Calculated properties

zinc-blende boron phosphide / PET-MAD-S 1.6 (machine-learned potential) / E_f: -0.5 eV atom⁻¹; vs experiment: formation enthalpy -29 kcal/mol (cubic, 295 K, from violet phosphorus)
HfZr3Zn4 in P4/mmm / r²SCAN / C_abs/V of a small sphere in water (400–700 nm): 13 μm²/μm³ / C_abs/V of a small sphere in water (700–1350 nm): 4.4 μm²/μm³
Ag4CaSb2 in R-3m, no. 166 / r²SCAN / unit cell dimension a: 4.716 Å / lattice constant c: 24.38 Å / crystal density: 7.586 g/cc / average nearest-neighbor distance ⟨dNN⟩: 2.880 Å
forsterite (magnesium orthosilicate) in Pnma, no. 62 / r²SCAN / one-dimensional root-mean-square displacement of oxygen at 0 K: 5.2 pm / one-dimensional root-mean-square displacement of oxygen at 300 K: 7.0 pm / one-dimensional root-mean-square displacement of magnesium at 0 K: 5.0 pm / one-dimensional root-mean-square displacement of magnesium at 300 K: 7.1 pm / one-dimensional root-mean-square displacement of silicon at 0 K: 4.0 pm / one-dimensional root-mean-square displacement of silicon at 300 K: 5.8 pm
InSn2Y5 in I4/mcm, no. 140 / r²SCAN / reflectance dip wavelength: 390 nm / reflectance at the dip: 36 %
As2CeCs2O6 in C2/m, no. 12 / r²SCAN+rVV10 / m* of holes at 4° from the c-axis: 1.3 m_0 / effective mass of holes in the b direction: 2.6 m_0 / hole effective mass at 4 degrees from the direction perpendicular to the bc plane: 2.8 m_0
Ni2Si4Y3 in C2/m, no. 12 / r²SCAN / Drude plasma energy ħΩ_p: 3.12 eV / Fermi-surface rms average of vF: 3.66 ×10⁵ m/s / resistivity–mean free path product (ρλ): 19.9 ×10⁻¹⁶ Ω m² / ħω_p,min: 2.37 eV / largest principal plasma frequency: 3.47 eV / ρ × λ (best axis): 16.9 ×10⁻¹⁶ Ω m²
L21 AlCo2Nb, -1.5% uniaxial strain parallel to [001] / PET-OMat-S (machine-learned potential) / E_strain: 2.158 meV atom⁻¹ / uniaxial stress (tension positive): -3.481 GPa
Cl6NaRb2Rh in P-3m1, no. 164 / PBEsol / C13: 2.37 GPa / C33: 21.08 GPa / C44: 3.83 GPa / Poisson's ratio (Voigt–Reuss–Hill average): 0.245 / aggregate compressional wave velocity VP: 2.563 km/s / polycrystalline transverse sound velocity: 1.490 km/s
Br5In2Tl3 in C2/m, no. 12 / r²SCAN+rVV10 / energy above the convex hull: 51 meV atom⁻¹ / atomization energy per atom: 2.79 eV atom⁻¹ / crystal density: 5.79 g/cc / DFT+SOC formation energy: -0.764 eV atom⁻¹
SnPbHf2O6 in R3m / revTPSS (remark: doubtful: it includes the strain energy of another functional's geometry) / E_f: -2.6 eV atom⁻¹
TaMnIrPt in Pmmm / r²SCAN / reflectivity for light of wavelength 450 nm: 60 % / reflectivity for light of wavelength 550 nm: 56 % / reflectivity for light of wavelength 633 nm: 53 % / reflectivity for light of wavelength 650 nm: 53 %